[PBE+D3(BJ)] hafnium zirconium selenide HfZrSe6 [No. 6]: volume of the conventional unit cell = 182.5 Å³, number of atoms in the cell = 8
[DFT-HSE06] double perovskite Sr2AlSbO6: volume of the conventional unit cell (40 atoms) = 467.2 Å³
[r²SCAN-L] β-K3AlF6: volume of the conventional unit cell (100 atoms) = 1500 Å³
[DFT-r2SCAN] lithium technetium fluoride Li2TcF7 [No. 15]: volume of the conventional unit cell = 484.0 Å³, number of atoms in the cell = 40, volume per atom = 12.10 Å³
[r²SCAN+rVV10] thallium bismuth plutonium selenide Tl2BiPuSe4 [No. 10]: volume of the conventional unit cell (8 atoms) = 237.8 Å³
[DFT-r2SCAN] hafnium gallium aluminum carbide Hf4GaAlC2 [No. 187]: volume of the conventional unit cell = 131.0 Å³, number of formula units Z = 1
[DFT-PBEsol] ST12 Ge: volume of the conventional unit cell (12 atoms) = 244.2 Å³
[r²SCAN+U] chromium vanadium oxide CrVO4 [No. 109]: volume of the conventional unit cell (Z = 4) = 234.7 Å³
[r²SCAN+rVV10] CsGaC7Sb2 [No. 12]: volume of the conventional unit cell (Z = 4) = 839.1 Å³
[PBE+U] cesium rubidium cobalt fluoride Cs2RbCoF6 [No. 2]: volume of the conventional unit cell = 202.7 Å³, number of formula units Z = 1
[DFT-r2SCAN] iron iridium boride FeIr2B [No. 62]: volume of the conventional unit cell (16 atoms) = 189.3 Å³, volume per atom = 11.83 Å³
[r²SCAN+D4] orthorhombic MgSiN2: volume of the conventional unit cell = 167.9 Å³, number of atoms in the cell = 16
[MS2] gallium indium phosphide GaInP2 [No. 156]: volume of the conventional unit cell = 185.1 Å³, number of formula units Z = 2
[LDA+U] silver nickel aluminum oxide AgNi2AlO4 [No. 121]: volume of the conventional unit cell (Z = 2) = 176.3 Å³
[DFT-PBEsol] sodium rhodium selenide NaRhSe2 [No. 166]: volume of the conventional unit cell (hexagonal axes, Z = 3) = 241.3 Å³
[DFT-r2SCAN] Sr6Co2C6P5N [Pm]: volume of the conventional unit cell (Z = 1) = 436.3 Å³
[DFT-PBEsol] rhodium sulfide Rh3S8 [No. 148]: volume of the conventional unit cell (hexagonal axes) = 530.7 Å³, number of formula units Z = 3
[DFT-r2SCAN] antifluorite Li2Se [Fm-3m]: volume of the conventional unit cell (Z = 4) = 213.3 Å³, volume per atom = 17.77 Å³
[r²SCAN+rVV10] Ni2Te [R-3m]: volume of the conventional unit cell (hexagonal axes) = 313.2 Å³, number of atoms in the cell = 18, volume per atom = 17.40 Å³
[DFT-PBEsol] rock-salt InN [Fm-3m]: volume of the conventional unit cell = 99.95 Å³, number of atoms in the cell = 8
[DFT-r2SCAN] defect chalcopyrite CdGa2Se4: volume of the conventional unit cell = 365.5 Å³, number of atoms in the cell = 14
[HSE06+D3(BJ)] C12H12N2Te2 [No. 2]: volume of the conventional unit cell = 313.4 Å³, number of atoms in the cell = 28, volume per atom = 11.19 Å³
[DFT-r2SCAN] MgHgSe2 [Pmn21]: volume of the conventional unit cell = 222.6 Å³, number of atoms in the cell = 8
[MACE-MPA-0 (machine-learned potential)] Mo5Ru3 intermetallic [No. 123]: volume of the conventional unit cell = 120.4 Å³, number of formula units Z = 1
[DFT-PBEsol] infinite-layer YNiO2: volume of the conventional unit cell = 44.73 Å³, number of formula units Z = 1
[DFT-r2SCAN] PuRhIn [P-62m] (remark: not the ground state): volume of the conventional unit cell (Z = 3) = 194.3 Å³
[MACE-MPA-0 (machine-learned potential)] CoPt2Ni4 [P-1]: volume of the conventional unit cell = 87.63 Å³, number of formula units Z = 1
[DFT-PBE] Ge3C [No. 186]: volume of the conventional unit cell = 143.5 Å³, number of atoms in the cell = 8
[PET-OMat-S (machine-learned potential)] MgHg2ZnSe4 [I-42m]: volume of the conventional unit cell = 446.3 Å³, number of formula units Z = 2
[r²SCAN+U] palladium chromium chloride PdCrCl6 [No. 146]: volume of the conventional unit cell (hexagonal axes) = 578.2 Å³, number of formula units Z = 3
[RPBE] Cs2MgGe3Se8 [P212121] (remark: it relaxed far from the starting structure): volume of the conventional unit cell (Z = 4) = 2222 Å³, volume per atom = 39.67 Å³
[r²SCAN+U] Cr2Ti3SiO10 [No. 5]: volume of the conventional unit cell = 378.6 Å³, number of formula units Z = 2